DFT results

Q: What does r²SCAN+rVV10 give for KCu3Te3 [C2/m]?
A: The total spin moment per formula unit is 0.00 μB.

Q: What does rMS-RPBEl give for Gd3As2Bi [P-3m1] (remark: another spin order may be lower)?
A: The magnetic moment is 21.06 μB/formula unit.

Task: estimate the DFT (r2SCAN) result for Sr2Lu4Si9CN16 [Cm].
Answer: net magnetic moment 0.00 μB per formula unit

Task: estimate the hybrid DFT (HSE06) result for Be3As2 [I-42d].
Answer: total magnetic moment 0.00 μB/formula unit

Q: What does DFT (r2SCAN) give for NaInSn2Sb4 [I-42m]?
A: The magnetic moment is 0.00 μB/formula unit.

Q: What does DFT (r2SCAN) give for Ti5In4Ga [P4/mmm]?
A: The total magnetic moment per formula unit is 0.00 μB.

Q: What does r²SCANh give for Li16Tl15Zn16NiS32 [P1] (remark: the magnetic order is undecided)?
A: The total magnetic moment is 1.00 μB per formula unit.

Q: What does r²SCAN+rVV10 give for Ca2PbTe3 [P4/nmm]?
A: The net magnetic moment is 0.00 μB/formula unit.

Q: What does DFT (PBE) give for L12 FePd3 [Pm-3m]?
A: The total magnetic moment is 4.28 μB/formula unit.

Q: What does r²SCANh give for YGa [Cmcm]?
A: The net magnetic moment is 0.2 μB/formula unit.

Q: What does r²SCAN+U give for Be2MnF6 [C2/c] (remark: the magnetic order is undecided)?
A: The total spin moment is 5.00 μB per formula unit.

Task: estimate the DFT (r2SCAN) result for Zr2SnSb3 [P21/m].
Answer: total spin moment 0.00 μB/formula unit

Q: What does DFT (r2SCAN) give for LiCu6O8 [P-1] (remark: the magnetic order is undecided)?
A: The magnetic moment per formula unit is 0.95 μB.

Q: What does DFT (r2SCAN) give for TiTa2ZnC2 [P63/mmc]?
A: The net moment is 0.00 μB/formula unit.

Task: estimate the r²SCAN+rVV10 result for C8H8Br2N4O2Re [C2/c].
Answer: total spin moment per formula unit 1.0 μB

Q: What does revTPSS give for MnFe2Pt2Pd [P4/mmm] (remark: another spin order may be lower)?
A: The total spin moment is 11.05 μB per formula unit.

Task: estimate the r²SCAN+rVV10 result for In2AlClF4 [P2].
Answer: total magnetic moment 0.00 μB/formula unit

Task: estimate the PBEsol+SOC result for Sc4Fe3Ru [Im-3m] (remark: another spin order may be lower).
Answer: total magnetic moment 2.60 μB per formula unit

Task: estimate the r²SCAN+rVV10 result for SnTeO4 [Pna21].
Answer: magnetic moment 0.00 μB per formula unit

Task: estimate the DFT (r2SCAN) result for Y2Ti2O5Se2 [I4/mmm].
Answer: magnetic moment per formula unit 0.00 μB

Task: estimate the DFT (PBEsol) result for Ir2MnGa [P4/mmm].
Answer: net magnetic moment 0.00 μB/formula unit

Task: estimate the DFT-LDA result for CaCoNiGe2 [P42/mmc].
Answer: total magnetic moment 0.19 μB/formula unit

Task: estimate the DFT (r2SCAN) result for Ni2Cu3 [P-3m1] (remark: the magnetic order is undecided).
Answer: net moment per formula unit 0.00 μB

Q: What does DFT (PBE) give for CrNiO2 [P3m1] (remark: doubtful; another spin order may be lower)?
A: The net magnetic moment is 4.51 μB per formula unit.

Task: estimate the r²SCAN+U result for Ni9Fe4O15 [P3].
Answer: magnetic moment 0.00 μB/formula unit

Task: estimate the r²SCAN+rVV10 result for Mn4GeS8 [F-43m].
Answer: magnetic moment 15.42 μB/formula unit

Q: What does DFT (r2SCAN) give for Li2CaMgAl2N4 [P1]?
A: The magnetic moment is 0.00 μB/formula unit.

Q: What does r²SCAN+rVV10 give for Lu4Nb3O12(AsO4) [P-4]?
A: The total spin moment is 0.00 μB/formula unit.

Q: What does DFT (PBE) give for MnFe3Si2 [P-3m1]?
A: The net magnetic moment is 3.0 μB per formula unit.

Q: What does DFT (r2SCAN) give for UCo2Si2 [Fmmm] (remark: another spin order may be lower)?
A: The magnetic moment is 0.8 μB/formula unit.

Q: What does DFT (r2SCAN) give for Ir8Si5 [Pm-3m]?
A: The total spin moment is 0.00 μB per formula unit.

Task: estimate the DFT (r2SCAN) result for Nb9Se [P21/m].
Answer: magnetic moment 0.00 μB/formula unit